When Cs2MgMnF6 in P4/mmm is calculated with r²SCAN+U, the unit-cell volume is 154.6 Å³, the number of formula units Z is 1 and the volume per atom is 15.46 Å³.
We ran GGA-PBEsol on orthorhombic YLu2TaO7 in Cmcm, No. 63 and found that its unit-cell volume is 556.3 Å³ and its number of formula units Z is 4.
We ran r²SCAN on elpasolite Cs2NaYBr6 and found that its unit-cell volume is 1454 Å³ and its number of atoms in the cell is 40.
When orthorhombic Pb3C2Ge in Cmc21, No. 36 is calculated with PET-OMAD-S (machine-learned potential), the unit-cell volume is 525.3 Å³ and the number of atoms in the cell is 24.
We ran PET-OMat-S+D3(BJ) (machine-learned potential) on rhombohedral Bi2Te3 (bismuth telluride) in R-3m, No. 166 and found that its unit-cell volume (hexagonal axes, 15 atoms) is 507.6 Å³.
We ran r²SCAN on zinc-blende boron phosphide and found that its unit-cell volume (Z = 4) is 93.08 Å³.
When tetragonal BaMgAsH in P4/nmm, No. 129 is calculated with r²SCAN, the unit-cell volume is 185.2 Å³ and the number of formula units Z is 2.
When tetragonal NaInSb2 in P-421m, No. 113 is calculated with r²SCAN, the unit-cell volume is 248.2 Å³ and the number of formula units Z is 2.
When monoclinic Mg2CoZn2Hg in C2/m, No. 12 is calculated with GGA-PBEsol, the unit-cell volume is 193.1 Å³ and the number of formula units Z is 2.
We ran HSE on ZnGaAsS in R3m and found that its unit-cell volume (hexagonal axes, Z = 3) is 258.8 Å³ and its volume per atom is 21.57 Å³.
We ran r²SCAN+rVV10 on Y2CuGe in Amm2 and found that its unit-cell volume (Z = 2) is 178.6 Å³.
When Ba2SrCaTi4O12 in I4/mmm is calculated with MACE-MPA-0 (machine-learned potential), the unit-cell volume is 502.1 Å³ and the number of formula units Z is 2.
When tetragonal SrAgSF in P4/nmm, No. 129 is calculated with GGA-PBEsol, the unit-cell volume (8 atoms) is 145.5 Å³.
When chalcopyrite magnesium silicon nitride in I-42d, No. 122 is calculated with GGA-PBE, the unit-cell volume is 172.7 Å³, the number of formula units Z is 4 and the volume per atom is 10.79 Å³.
When tetragonal ZrRuPtSi2 in I-4m2, No. 119 is calculated with GGA-PBEsol, the unit-cell volume (Z = 2) is 153.7 Å³.
When tetragonal NiRh2 in I4/mmm, No. 139 is calculated with r²SCAN, the unit-cell volume is 77.64 Å³, the number of atoms in the cell is 6 and the volume per atom is 12.94 Å³.
We ran r²SCAN on tetragonal NaCo2Se2 in I4/mmm, No. 139 and found that its unit-cell volume (Z = 2) is 190.5 Å³.
We ran HSE06+D3 on tetragonal ZnCl2 (zinc chloride) in P42/nmc, No. 137 and found that its unit-cell volume (6 atoms) is 142.3 Å³.
When tetragonal Ca6VS4O4 in I4/mmm, No. 139 is calculated with GGA-PBEsol, the unit-cell volume (30 atoms) is 562.5 Å³ and the volume per atom is 18.75 Å³.
We ran r²SCAN on orthorhombic InNa3O2 in Pmmm, No. 47 and found that its unit-cell volume is 102.2 Å³ and its number of formula units Z is 1.
We ran r²SCANh on trigonal Si19As4 in P3m1, No. 156 and found that its unit-cell volume (23 atoms) is 474.7 Å³.
When tetragonal K2AlH5 in P4/mmm, No. 123 is calculated with GGA-PBEsol, the unit-cell volume is 120.2 Å³ and the number of formula units Z is 1.
We ran PET-OMat-S (machine-learned potential) on hexagonal AgTlTe in P-6m2, No. 187 and found that its unit-cell volume (3 atoms) is 94.56 Å³ and its volume per atom is 31.52 Å³.
We ran r²SCAN+D3(BJ) on rhombohedral ZrTe2 (zirconium ditelluride) in R-3m, No. 166 and found that its unit-cell volume (hexagonal axes) is 287.7 Å³ and its number of atoms in the cell is 9.